triclinic CsSbBrF3 (P-1) by DFT (r2SCAN) → slope of Eg versus pressure -9.6 meV/GPa, theoretical slope of Eg versus the natural logarithm of volume 0.14 eV, theoretical hydrostatic deformation potential of the lowest direct gap (dE/d ln V) -0.15 eV, bulk modulus −V(∂P/∂V) 14.9 GPa
monoclinic K2Zn3O4 (C2/c) by DFT (r2SCAN) → energy above the ground-state hull 0.0 meV per atom, cohesive energy (E_coh) 3.53 eV/atom, volumetric mass density 4.31 g cm⁻³
tetragonal BaPb3Br4F4 (P4mm) by DFT (r2SCAN) → average net Bader charge per Ba atom 1.63 e, average net Bader charge per Pb atom 1.46 e, average net Bader charge per Br atom -0.69 e, average net Bader charge per F atom -0.82 e
tetragonal Eu2HI2F (P-4m2) by r²SCAN+rVV10 → energy above the ground-state hull 2 meV per atom, cohesive energy (E_coh) 4.03 eV/atom, volumetric mass density 6.34 g cm⁻³, DFT+SOC formation energy -2.193 eV/atom